Computed values

ArSe2 (space group C2/c) by r2SCAN+rVV10 → net magnetization 0.00 μB/atom
monoclinic TiTa4W (space group C2/m) by r2SCAN meta-GGA → stiffness matrix element C44 77.9 GPa, stiffness matrix element C55 67.5 GPa, stiffness matrix element C66 70.1 GPa, stiffness matrix element C15 8.7 GPa, stiffness matrix element C25 -1.9 GPa, stiffness matrix element C35 -7.4 GPa
monoclinic Ni5Ge2 (space group C2/c) by r2SCAN meta-GGA → density of electronic states at εF 0.65 per eV per atom
C15 NaPt2 (space group Fd-3m) by r2SCAN meta-GGA → N(EF) with SOC 0.41 per eV per atom, atomization energy per atom with SOC 4.19 eV atom⁻¹
interface between Sr and InAs(001) by r2SCAN with HSE06 band edges (remark: this method failed a lab check: a barrier's change between two contacts on one III–V crystal; this method failed a lab check: a barrier's change between two nitrides or other such compounds on Si or Ge) → ΦBn -0.777 eV, ΦBp 1.03 eV
RuSi0.5Al0.5 (space group Pm-3m), disordered solid solution by r2SCAN meta-GGA → mixing enthalpy -80.2 meV/atom, symmetric Margules parameter W -0.642 eV per shared site, calculated density 8.41 g/cm3, (V − V_Vegard)/V_Vegard -0.8 %
tetragonal La4GeSe3(101) surface (space group I4/mmm), LaSe-terminated, with LaSe and LaGe beneath by r2SCAN+rVV10 → WF 2.30 eV
monoclinic Sr2CmOsO6 (space group P21/c) by r2SCAN meta-GGA → average volume per atom 14.3 Å³ per atom
monoclinic Fe2O2(OH)2·H2O (space group P21) by r2SCAN+U+rVV10 → calculated density 3.75 g/cm3, energy relative to competing phases 22 meV/atom
rhombohedral ZrNb7(12-32) surface (space group R-3m) by r2SCAN meta-GGA → specific surface energy 2.32 J/m²
triclinic C12H14N2OS (space group P-1) by r2SCAN+rVV10 → S quadrupolar coupling constant CQ (absolute value) 36.7 MHz, max. NQR freq. (S) 20.3 MHz
MgIr2Sn (space group P4/mmm) by r2SCAN meta-GGA → product of resistivity and electron mean free path along the least favourable axis 22.4 ×10⁻¹⁶ Ω m²
amorphous Sn45Zn28Ga19In8 oxide by r2SCAN+rVV10 (remark: a learned potential made the glass; this method failed its lab check; its conductivities tend to be low) → 600 K thermal conductivity by the Allen-Feldman (AF) method 0.912 W/(m K)
Lu0.5Y0.5VO3 (space group Pnma), disordered solid solution by HSE06 hybrid DFT → theoretical band gap 2.43 eV
tetragonal GaSnS2 (space group I4/mcm) by r2SCAN meta-GGA → product of resistivity and electron mean free path along the least favourable axis 45.5 ×10⁻¹⁶ Ω m²
Sr2MnZnO2S2 (space group P3m1) by PET-OMat-S (machine-learned potential) → B0 60 GPa
hexagonal FeTa4S8 (space group P63/mmc) by r2SCAN meta-GGA → magnetization 0.16 T, electron spin polarisation at εF 7 %
tetragonal TeO2(101) with a fcc Cu(100) overlayer, coincidence cell 2 by r2SCAN+rVV10 → d_min (film–substrate) 2.00 Å, interface dipole 0.201 eV
α-CaSiO3 (space group C2/c) by r2SCAN meta-GGA → hole band mass in a direction inclined at 2° to [001] 3.7 mₑ, hole effective mass along [010] 6.8 mₑ, hole effective mass mh* at 2° from the (100) normal 7.6 mₑ
tetragonal CoRu2Al3 (space group P4/mmm) by r2SCAN meta-GGA → density of electronic states at εF 0.63 per eV per atom
GdBi2O4Cl (space group P4/mmm) by LDA (VWN) → net magnetization 0.88 μB/atom
monoclinic YAg(IO3)4 (space group Cc) by r2SCAN+rVV10 → O 2p orbital occupancy per atom 4.9, VBM-referenced center of mass of the occupied O 2p partial DOS -3.45 eV
monoclinic Ag3HfF7 (space group Cm) by DFT (PBEsol) → static relative permittivity 13.1
tetragonal Rb2NpF8 (space group I4/mmm) by r2SCAN meta-GGA → B/G 3.40, longitudinal sound velocity 2.52 km/s, S-wave velocity VS 1.16 km/s, mean sound speed 1.30 km/s, θ_Debye 138 K, κL,min 0.34 W/(m K)